| compound | space group | case | method | remark | result |
|---|---|---|---|---|---|
| monoclinic BaBiO3 | C2/m | p-type carriers | r2SCAN + SOC | The undoped crystal's own electrons and holes change the coefficient by 10 μV/K or more up to 10¹⁸ per cm³ at 300 K, up to 10²⁰ at 600 K and up to 10²⁰ at 900 K, and the second set's often at heavier doping and lower temperature too. Those values, of which some even have their sign reversed, hang on the gap, and on giving electrons and holes the same relaxation time. r2SCAN usually makes a gap too narrow. HSE06 gives these bands a gap of 0.59 eV | highest power factor normalised by the relaxation time at 300 K 29 ×10¹⁰ W/(m K² s); highest power factor normalised by the relaxation time at 600 K 56 ×10¹⁰ W/(m K² s); highest power factor normalised by the relaxation time at 900 K 74 ×10¹⁰ W/(m K² s) |
| Au2Ca2In3Mg | Cm | - | DFT (r2SCAN) | - | shear modulus of elasticity 32.2 GPa; E 82.1 GPa; Poisson's ratio ν 0.28; theoretical density 7.43 g cm⁻³; bulk modulus 60.6 GPa; elastic anisotropy (universal index) 0.41 |
| Li2NpMoO6 | R3 | - | r2SCAN shifted to the HSE06 gap | - | n(E ⊥ c) at 589 nm 2.66; refractive index along the c axis at 589 nm 2.71 |
| CoGeNi2 | P4/mmm | - | DFT (LDA) | - | volume per atom 10.6 Å³ per atom |